| crystal | symmetry | case | method | minimum band offset relative to InP (HSE06) [eV] | hybrid-functional (HSE06) hole barrier ΔE<sub>v</sub> from InP for the most stable surface [eV] | HSE06 conduction band offset relative to InP for the most stable surface [eV] |
|---|---|---|---|---|---|---|
| zircon-type ScVO4 | I41/amd | (100) surface | band alignment (HSE06, as a correction to r2SCAN+rVV10) | -0.66 | 3.40 | -0.66 |